Simulation summary

- cubic TaMn (space group Pm-3m): DFT (r2SCAN) unit cell volume (2 atoms) 28.23 Å³, volume per atom 14.11 Å³